| Crystal | Symmetry | Functional | Remark | Magnetic moment per formula unit [μB] |
|---|---|---|---|---|
| baghdadite (Ca3O9Si2Zr) | - | DFT (r2SCAN) | - | 0.00 |
| NiAs-type chromium antimonide | - | DFT-PBE | other calculations of this phase find no net moment | 2.70 |
| Au3GdO6 | I41/a, tetragonal | hybrid DFT (HSE06) | the magnetic order is undecided | 7.0 |
| CuGeInS4 | Imma, orthorhombic | r2SCAN+rVV10 | - | 0.00 |
| BiSi3Te6 | C2/m | r2SCAN+rVV10 | - | 0.00 |
| Fe8MnPd4Pt3 | P4mm, tetragonal | HSE12s | another spin order may be lower | 34.03 |
| Be2O5Zn3 | Pna21, orthorhombic | r2SCAN+rVV10 | - | 0.00 |
| AlCaIrNaO6 | P4/n, tetragonal | DFT (r2SCAN) | - | 0.00 |
| triclinic bismuth nickelate | - | r2SCAN+U | - | 0.00 |
| B4FeY | Pbam, orthorhombic | DFT (r2SCAN) | - | 0.00 |
| Gd2Rh3Si5 | Ibam, orthorhombic | DFT (r2SCAN) | - | 0.00 |
| C2CrIn2V3 | P3m1, trigonal | DFT (r2SCAN) | - | 0.00 |